DFT results

At the r2SCAN, Reuss's bound at 300 K level, kesterite Ag2GeS4Zn shows a B_R (300 K, r2SCAN) of 63.1 GPa.
At the r2SCAN, Reuss's bound at 300 K level, BaInO3 [Pm-3m] shows a B_R (300 K, r2SCAN) of 107.6 GPa.
At the r2SCAN, Reuss's bound at 300 K level, B12Y [No. 225] shows a B_R (300 K, r2SCAN) of 214.6 GPa.
According to r2SCAN, Reuss's bound at 300 K, rankinite (Ca3O7Si2) has a B_R (300 K, r2SCAN) of 87.0 GPa.
At the r2SCAN, Reuss's bound at 300 K level, Ca3Ga4O9 [No. 35] shows a B_R (300 K, r2SCAN) of 99.4 GPa.
At the r2SCAN, Reuss's bound at 300 K level, Al2FePu [No. 63] shows a B_R (300 K, r2SCAN) of 83.3 GPa.
According to r2SCAN, Reuss's bound at 300 K, O19Ra4Re6 [No. 197] has a B_R (300 K, r2SCAN) of 132.7 GPa.